* antifluorite Na2S: MACE-MPA-0+D3(BJ) (machine-learned potential) cell volume V 270.4 Å³, number of atoms in the cell 12
* titanium iridium oxide (TiIr2O7) (P2): r2SCAN+rVV10 unit cell volume (Z = 8) 889.6 Å³
* barium gadolinium copper oxide (Ba2GdCu3O7) (Pmmm): DFT-r2SCAN conventional cell volume (13 atoms) 173.4 Å³
* lithium manganese ruthenium oxide (LiMn2RuO6) (R3): DFT-r2SCAN volume of the conventional unit cell (hexagonal axes) 292.5 Å³, number of atoms in the cell 30
* HgZnSeTe (P3m1): SevenNet-0 (machine-learned potential) conventional cell volume 240.5 Å³, number of formula units Z 2
* rock-salt InN: DFT-PBEsol volume of the unit cell 100.6 Å³, number of formula units Z 4, volume per atom 12.57 Å³
* δ′-NbN: DFT-PBE volume of the unit cell 44.48 Å³, number of atoms in the cell 4
* In2O2Te (I4/mmm): DFT-HSE06 cell volume (Z = 2) 175.2 Å³
* Sc2RuAl (Fm-3m): vdW-DF3-opt1 unit-cell volume (Z = 4) 278.4 Å³
* Sr2Mg2SiSn (P21/m): PET-OMAD-S (machine-learned potential) unit cell volume 326.4 Å³, number of formula units Z 2, volume per atom 27.20 Å³
* Ir-Co compound IrCo (R-3m): PET-OMat-S (machine-learned potential) volume of the unit cell (hexagonal axes, 12 atoms) 156.2 Å³, volume per atom 13.02 Å³
* nickel gold aluminum oxide (NiAu2AlO6) (C2/c): r2SCAN+U volume of the unit cell 440.4 Å³, number of formula units Z 4
* Ru-Co-Ni compound Ru2Co2Ni5 (C2/m): MACE-MPA-0 (machine-learned potential) volume of the unit cell (Z = 2) 210.8 Å³
* Cu2SeTe (P-6m2): DFT-r2SCAN unit cell volume 74.91 Å³, number of formula units Z 1
* PbOS (P4/nmm): DFT (LDA) unit cell volume (Z = 2) 99.49 Å³
* CoGeSi (P21/m): DFT-PBEsol volume of the conventional unit cell (Z = 2) 80.14 Å³
* sodium lanthanum titanium oxide (NaLaTi2O6) (P4/mmm): LAK unit cell volume 119.9 Å³, number of formula units Z 1, volume per atom 11.99 Å³
* barium hafnium vanadium oxide (BaHfV2O7) (Imma): DFT-r2SCAN conventional cell volume (Z = 4) 535.1 Å³
* Cd3PCl3 (Pm): DFT-PBEsol cell volume V 210.6 Å³, number of formula units Z 1
* K2RuONBr5 (Pnma): r2SCAN+rVV10 unit cell volume (Z = 4) 1058 Å³, volume per atom 26.44 Å³
* Lu5MgSc5SiO18 (Cm): r2SCAN0 cell volume (Z = 2) 736.8 Å³
* nickel bismuth sulfide (Ni3Bi2S2) (C2/m): DFT-r2SCAN unit cell volume (Z = 4) 515.2 Å³, volume per atom 18.40 Å³
* cinnabar-type HgTe: DFT-PBE (remark: doubtful) unit cell volume (Z = 3) 202.3 Å³
* ordered Cd0.5Hg0.5Te (P-4m2): PET-MAD-S 1.6 (machine-learned potential) conventional cell volume 141.4 Å³, number of atoms in the cell 4, volume per atom 35.35 Å³
* Sc-Ni-Pd compound Sc9NiPd2 (Immm): r2SCAN+rVV10 unit cell volume (Z = 2) 492.6 Å³
* hafnium aluminum carbide (Hf5Al2C3) (R-3m): DFT-PBE unit cell volume (hexagonal axes) 477.3 Å³, number of atoms in the cell 30
* Ba5CAs2 (P21): DFT-r2SCAN unit cell volume (48 atoms) 1874 Å³
* Li2MnSnSe4 (I-4): DFT-PBEsol unit-cell volume (Z = 2) 396.9 Å³
* hafnium selenide (HfSe) (I41md): SCAN unit cell volume (8 atoms) 151.7 Å³
* barium vanadium tin oxide (BaV2SnO6) (P4/mmm): SevenNet-0 (machine-learned potential) volume of the unit cell 124.3 Å³, number of atoms in the cell 10
* Ti-Fe-Co-Al compound Ti2Fe2Co5Al5 (R-3m): DFT-r2SCAN volume of the unit cell (hexagonal axes, Z = 3) 490.1 Å³
* vanadium molybdenum oxide (V2MoO6) (P-31m): MACE-MPA-0 (machine-learned potential) conventional cell volume (9 atoms) 98.35 Å³